First-principles data

La5Si3O13 (space group P63/m), (10-10) surface, ending in half a plane of O over La by DFT (r2SCAN) → surface energy per unit area 0.57 J/m²
tetragonal In5Mg3Ba2 (space group No. 115) by DFT (r2SCAN) (remark: metallic, and in good metals electrons carry most of the heat) → Pugh's ratio B/G 1.47, longitudinal elastic wave velocity (v_l) 3.75 km/s, transverse sound velocity 2.24 km/s, Debye-averaged speed of sound 2.48 km/s, T_Debye 238 K, minimum phonon thermal conductivity 0.48 W m-1 K-1
cubic PtCa6Sr2 (space group No. 225) by DFT (r2SCAN) → volume-normalised absorption cross-section of a small spherical particle in water over 400–700 nm 66 μm²/μm³, volume-normalised absorption cross-section of a small spherical particle in water over 700–1350 nm 7.1 μm²/μm³
orthorhombic Ba4B2ON4 (space group No. 64), O-site vacancy (VO) by r2SCAN with HSE06 band edges (remark: further charges may be stable) → full width at half maximum of the emission band at room temperature for electron capture at charge +2 0.46 eV
cubic CoMn3Si (space group No. 198) by DFT (r2SCAN) → mean E_vac for a set of vacancies 1.60 eV
tetragonal HfGeO4 (space group No. 88), Hf 4f core electrons, reference: hafnium, in space group 194 by DFT (r2SCAN) → core-electron binding energy (CEBE) measured from the VB top 14.62 eV, shift in binding energy 0.42 eV, initial-state term of the binding energy shift ΔE_B -1.54 eV, screening contribution to the core-level shift 1.96 eV
trigonal Ag2PbS2 (space group No. 164) by DFT (PBEsol) → lowest Γ-point phonon frequency excluding acoustic modes (imaginary reported as negative) 49.75 cm^-1
hexagonal WTiZnBa3O9 (space group No. 186) by DFT (r2SCAN) → phonon cut-off frequency ν_max 827 cm^-1, highest longitudinal-optic mode frequency at the Brillouin zone centre 827 cm^-1, centroid of the phonon DOS 306 cm^-1, Debye characteristic temperature from the first moment of the phonon spectrum 586 K, largest frequency gap in the phonon band structure 12 cm^-1, zero-point energy (ZPE) 56.8 meV per atom
cubic SnAl4Y (space group No. 216) by DFT (r2SCAN) → Im ε_inter at ħω = 3 eV 16, Im ε_inter at ħω = 5 eV 4.6
α-NaSbS2, (001) facet, terminated by NaSbS2 over NaSbS2 by DFT (r2SCAN) → calculated surface band gap 0.87 eV
monoclinic Mn2YBaO6 (space group No. 12) by r2SCAN+U → stiffness matrix element C11 236 GPa, stiffness matrix element C12 141 GPa, stiffness matrix element C13 119 GPa, stiffness matrix element C22 254 GPa, stiffness matrix element C23 125 GPa, stiffness matrix element C33 240 GPa
Sr2TaN3 (space group C2/c), interstitial Sr by r2SCAN with HSE06 band edges (remark: further charges may be stable) → zero-phonon line energy E_ZPL for capture of a hole by the defect with charge +1 2.39 eV, reorganization energy for hole capture by the q = +1 defect 0.87 eV, average vibrational quantum for hole capture by a center of charge +1 45 meV, luminescence peak if a centre of charge +1 captures a hole radiatively 1.53 eV, full width at half maximum of the emission band at room temperature for hole capture at charge +1 0.55 eV